First-principles data

crystal; symmetry; functional; remark; result
Lu2CrAlO6 (lutetium chromium aluminum oxide); #123; DFT-HSE06; not the ground state; net magnetic moment 3.0 μB per formula unit
MnTiBr4 (manganese titanium bromide); #164; r2SCAN+U+rVV10; -; net moment 0.00 μB/formula unit
CaFe2O4-type BaDy2O4; -; r2SCAN+rVV10; 4f moments left out; total spin moment 0.00 μB/formula unit
YZn2; Fd-3m; r2SCAN+rVV10; -; total magnetic moment 0.00 μB per formula unit
V3Se2Te4; #156; HSE06+D3(BJ); other calculations of this phase find no net moment; magnetic moment per formula unit 3.08 μB
Mn2Ni5Zn2; C2/m; DFT-r2SCAN; -; total magnetic moment 0.00 μB per formula unit
V2SbTe; #187; DFT-HSE06; not the ground state; total spin moment 4.92 μB per formula unit
Al5BiP4 (aluminum bismuth phosphide); #8; r2SCAN+rVV10; -; net magnetic moment 0.00 μB per formula unit
LiTiSCl3; #147; rev-vdW-DF2; -; net moment 0.00 μB/formula unit
intermetallic SrZnIn; #194; DFT-r2SCAN; -; magnetic moment 0.00 μB/formula unit
Cd4TeSe3; #25; DFT-r2SCAN; -; total magnetic moment 0.00 μB per formula unit
YbNi4Si (ytterbium nickel silicide); #65; DFT-r2SCAN; -; total magnetic moment per formula unit 0.00 μB
Ba2Mg3O5 (barium magnesium oxide); #129; DFT-r2SCAN; -; total spin moment per formula unit 0.00 μB
Cs4FeO3 (cesium iron oxide); #2; r2SCAN+U+rVV10; -; total magnetic moment per formula unit 0.00 μB
Sr7W16SbO48; #1; DFT-HSE06; the magnetic order is undecided; net magnetic moment per f.u. 1.00 μB
intermetallic Zr6ReBi2; #189; DFT-r2SCAN; the magnetic order is undecided; total magnetic moment 0.55 μB per formula unit